Calculated properties

- orthorhombic Pb₄SSe₂Te [Cmmm]: PET-OMat-S (machine-learned potential) conventional cell volume 487.9 Å³, number of formula units Z 2
- rhombohedral BiI₃ [R3̄]: r2SCAN+D3(BJ) conventional cell volume (hexagonal axes) 1045 Å³, number of formula units Z 6
- B2 WMo: vdW-DF-C09 conventional cell volume 31.29 Å³, number of formula units Z 1
- Na2ZrS3 [C2/m]: r²SCAN conventional cell volume 504.5 Å³, number of atoms in the cell 24
- orthorhombic La₃TaN₄ [Pmn2₁]: r²SCAN conventional cell volume (Z = 2) 310.1 Å³
- trigonal Na₂Zr₆N₇ [P3̄m1]: r2SCAN+rVV10 conventional cell volume (15 atoms) 203.1 Å³, volume per atom 13.54 Å³
- rhombohedral AuRhO₂ [R3̄m]: r²SCAN conventional cell volume (hexagonal axes, Z = 3) 152.4 Å³
- tetragonal CoCu₃ [I4/mmm]: PET-OMat-S (machine-learned potential) conventional cell volume (Z = 2) 92.83 Å³
- tetragonal YNi₂B₂Ge [I4/mmm]: PBEsol conventional cell volume (Z = 2) 154.7 Å³
- orthorhombic Ga [Cmce]: LDA conventional cell volume 149.6 Å³, number of atoms in the cell 8
- tetragonal TiPd [P4/nmm]: PBEsol conventional cell volume 61.15 Å³, number of atoms in the cell 4
- FeSi [Pm-3m]: SOGGA11 conventional cell volume (2 atoms) 21.76 Å³
- orthorhombic BaSc₂TeSe₃ [Cmcm]: r²SCAN conventional cell volume 771.1 Å³, number of formula units Z 4
- monoclinic ZrSnS₄ [P2/m]: PBE+D3(BJ) conventional cell volume 133.0 Å³, number of atoms in the cell 6
- orthorhombic IrPdSi₂ [Pmn2₁]: PBE conventional cell volume 117.9 Å³, number of formula units Z 2
- orthorhombic NbPt [Pmma]: PBEsol conventional cell volume (Z = 2) 63.63 Å³